| Compound | Symmetry | Case | Method | Calculated band gap [eV] | experiment |
|---|---|---|---|---|---|
| Ba₄O(IO₆)(OH) | Amm2 | - | an optimally tuned hybrid with spin-orbit coupling | 3.41 | - |
| ThSn₂O₆ | P3̄1m | - | HSE06 hybrid DFT | 5.02 | - |
| Sr₂HfSnO₆ | I4/m | biaxially strained by -3% in the (001) plane | WC | 4.50 | - |
| Mg2Cu2SbP | Pmc21 | - | HSE06 hybrid DFT | 0.00 | - |
| Pb₂BrCl₃ | R3m | - | DD-r²SCANH with spin-orbit coupling | 4.03 | - |
| w-BN | P63mc | - | HSE06@PBE | 6.60 | BN (hexagonal, P63/mmc): band gap = 6.4 eV (approximate) |
| NiAs-type magnesium sulphide | - | - | HSE06 hybrid DFT | 4.48 | - |
| MoOCl3 | P42nm | - | DFT (PBE) | 0.76 | - |
| MgMnSi | P4/nmm | - | HSE06 hybrid DFT | 0.00 | - |
| BaBiAuO2 | Cmcm | - | HSE06 hybrid DFT | 2.12 | - |
| β-cristobalite SiO2 | I-42d | - | HSE06@PBE | 7.63 | SiO2 (quartz, P3121): band gap = 9.0 eV (approximate) |
| NbTe₄I | C2/m | - | HSE06 hybrid DFT | 0.65 | - |
| KZn₄As₃ | R3̄m | - | r²SCAN+rVV10 | 0.31 | - |
| zinc-blende cadmium(II) sulfide | - | - | DFT-LDA | 0.86 | band gap = 2.42 eV (sphalerite, 298 K) |
| VClF₃ | Aea2 | - | r²SCAN+rVV10 | 1.25 | - |
| Cs₃CdBr₅ | I4/mcm | - | DD-r²SCANH with spin-orbit coupling | 5.88 | - |